Simulation summary

- As$_{4}$Ga$_{2}$MgSi [No. 121], missing Si atom (v$_{\mathrm{Si}}$): r²SCAN with HSE06 band edges (remark: further charges may be stable) ZPL of the conduction-band-to-defect transition (initial charge state +2) 0.90 eV, Franck–Condon relaxation energy on electron trapping by the +2 charge state 0.37 eV, avg. phonon energy (e⁻ capture at q = +2) 14 meV, S (Huang–Rhys, lower bound) for e⁻ capture at q = +2 27.6, classical barrier for nonradiative electron capture in the +2 charge state 0.18 eV, emission peak energy for radiative electron capture in charge state +2 0.52 eV
- B$_{4}$Ca$_{2}$Co$_{2}$Ir$_{2}$Rh [No. 69]: r2SCAN ⟨q$_{Bader}$⟩(Ca) 1.40 e, ⟨q$_{Bader}$⟩(Co) 0.01 e, ⟨q$_{Bader}$⟩(Rh) -0.75 e, ⟨q$_{Bader}$⟩(Ir) -0.86 e, ⟨q$_{Bader}$⟩(B) -0.09 e
- CaAl$_{2}$As$_{2}$ (calcium aluminum arsenide) [No. 166]: r2SCAN bulk modulus 64 GPa
- Sr$_{2}$Eu$_{2}$Bi$_{2}$O (strontium europium bismuth oxide) [No. 139]: r²SCAN+rVV10 current spin polarization 100 %
- InGa2S3 [Pnnm], (100) surface: r²SCAN+rVV10 γ$_{surf}$ 0.66 J m⁻²
- F$_{9}$H$_{3}$Sn [No. 9]: r²SCAN+rVV10 2p-projected electron count per F site in the occupied bands 5.4, occupied F 2p band centre relative to the VBM -2.36 eV
- Al$_{5}$As$_{3}$S$_{3}$ [No. 25], missing S atom (v$_{\mathrm{S}}$), Wyckoff site 2h, x = 0.5, y = 0.34, z = 0.27: r²SCAN with HSE06 band edges ZPL (h⁺ capture at q = -1) 1.65 eV, Franck–Condon shift for hole capture at charge -1 0.48 eV, mean phonon energy of the q → q + 1 hole-capture transition with q = -1 29 meV, classical activation barrier to radiationless hole capture at a centre of charge -1 0.73 eV, PL peak position for radiative hole capture by the -1 charge state 1.18 eV, emission bandwidth at 300 K for hole capture by a center of charge -1 0.39 eV
- C$_{8}$H$_{13}$ClN$_{2}$O$_{4}$Pd [No. 11]: r²SCAN+rVV10 2p-projected electron count per N site in the occupied bands 3.6, occupied N 2p band centre relative to the VBM -4.15 eV, 1s-projected electron count per H site in the occupied bands 0.6, occupied H 1s band centre relative to the VBM -5.14 eV, 4d-projected electron count per Pd site in the occupied bands 8.9, occupied Pd 4d band centre relative to the VBM -1.01 eV
- Sb$_{2}$Sn$_{2}$Te$_{5}$ [No. 164]: r²SCAN+rVV10 in-plane (ab) hole effective mass 0.088 m_e, hole effective mass along the c axis 0.28 m_e
- amorphous Sn49In34Mg17 oxide: r²SCAN+rVV10 (remark: a learned potential made the glass) constant-volume specific heat (harmonic approximation, 100 K) 0.165 kJ/(kg K), constant-volume specific heat (harmonic approximation, 150 K) 0.248 kJ/(kg K), constant-volume specific heat (harmonic approximation, 200 K) 0.313 kJ/(kg K), constant-volume specific heat (harmonic approximation, 250 K) 0.361 kJ/(kg K), constant-volume specific heat (harmonic approximation, 300 K) 0.397 kJ/(kg K), constant-volume specific heat (harmonic approximation, 400 K) 0.441 kJ/(kg K)
- Y2Rh5B4 [Fmmm]: r2SCAN Y 4d partial density of states at the Fermi level per eV per Y atom 0.67, Rh 4d partial density of states at the Fermi level per eV per Rh atom 0.26, B 2p partial density of states at the Fermi level per eV per B atom 0.17
- Ag$_{2}$CdSe$_{2}$SnTe$_{2}$ [No. 42], mobile holes (h⁺): r²SCAN + spin-orbit coupling (remark: The undoped crystal's own electrons and holes change the coefficient by 10 μV/K or more up to 10¹⁹ per cm³ at 300 K, up to 10²⁰ at 600 K and up to 10²⁰ at 900 K, and the second set's often at heavier doping and lower temperature too. Those values, of which some even have their sign reversed, hang on the gap, and on giving electrons and holes the same relaxation time. r2SCAN usually makes a gap too narrow. HSE06 gives these bands a gap of 0.35 eV) peak relaxation-time-normalized power factor at 300 K 13 ×10¹⁰ W/(m K² s), peak relaxation-time-normalized power factor at 600 K 33 ×10¹⁰ W/(m K² s), peak relaxation-time-normalized power factor at 900 K 48 ×10¹⁰ W/(m K² s)
- Ca$_{7}$Li$_{2}$S$_{14}$Si$_{4}$Sr$_{4}$ [No. 164]: HSE06 calculated E$_{g}$ (direct) 1.43 eV, calculated band gap in the presence of spin-orbit coupling 1.41 eV
- Ag$_{2}$KS$_{3}$Sb [No. 2], at the r²SCAN equilibrium geometry: LAK calculated E$_{g}$ (direct) 2.24 eV
- intermetallic FeIr$_{2}$Al$_{3}$ [No. 123]: HISS volume per atom 12.5 Å3/atom
- Sc$_{2}$CoAl$_{4}$Ge$_{2}$ (scandium cobalt aluminum germanide) [No. 139], (1 0 1) slab, top layer Al, then Ge: r2SCAN scalar surface stress ½ Tr f (positive if tensile) 1.5 N/m